Calculated properties

- Bi7Nb3O18 [P1, #1], Sn incorporated on the Bi sublattice (Sn_Bi), Wyckoff site 1a, x = 0.91, y = 0.71, z = 0.41: DFT-HSE06 (+/-) CTL above the VBM 1.75 eV, (+/-) CTL below the CBM 1.50 eV
- Li8TaO6 [P-1]: DFT-r2SCAN Ta 5d PDOS per atom integrated over occupied states 2.8, Ta 5d-band center vs. VBM (occupied states) -5.71 eV, O 2p PDOS per atom integrated over occupied states 5.3, O 2p-band center vs. VBM (occupied states) -6.02 eV
- BiZnF5 [P21/c, #14]: DFT-r2SCAN average Bader charge of Bi 2.26 e, average Bader charge of Zn 1.53 e, average Bader charge of F -0.76 e
- CsCl-type LaMg: DFT-r2SCAN shear modulus 20.9 GPa, E 52.0 GPa, Poisson ratio 0.25, density ρ 4.30 g cm⁻³, B 34.4 GPa, A_U 3.1
- IrAg8 [I4/mmm, #139], (301) surface: DFT-r2SCAN vacuum work function 4.58 eV
- Au3ZnAl [Cmcm]: DFT-r2SCAN plasma frequency 7.92 eV, √⟨v_F²⟩ 13.3 ×10⁵ m/s, product of electrical resistivity ρ and carrier mean free path λ 10.6 ×10⁻¹⁶ Ω m², lowest free-carrier plasma energy 7.82 eV, largest intraband plasma frequency 7.98 eV, resistivity–mean free path product along the best axis 10.4 ×10⁻¹⁶ Ω m²
- α-BeH2 [Ibam]: OFR2 bulk elastic modulus 27 GPa
- Cr5Si2B6 [Amm2, #38]: DFT-r2SCAN average volume per atom 9.1 Å3/atom
- alpha-alumina, complex formed by C incorporated on the O sublattice and a Cu interstitial defect (C_O–Cu_i): DFT-HSE06 (remark: a level of C_O–Cu_i may be missing) (+/0) CTL above the VBM 3.58 eV, (+/0) CTL below the CBM 4.53 eV, (0/-) CTL above the VBM 4.99 eV, (0/-) CTL below the CBM 3.11 eV
- W2CrS4Se2 [P3m1, #156]: DFT-r2SCAN computed band-gap energy 0.70 eV
- Hg3V2O6 [C2/m, #12]: DFT-r2SCAN average volume per atom 16.7 Å3/atom
- NiPd14Ag [Amm2]: DFT-r2SCAN magnetization M 0.38 Bohr magnetons per atom